Calculated properties

When the oxygen interstitial in Mg3Si2 (space group P4/mbm, #127) is calculated with revTPSS, the effective volume of one added oxygen atom is 1.5 Å3 and the change in the cell's net magnetic moment due to a single oxygen interstitial is 0.00 Bohr magnetons.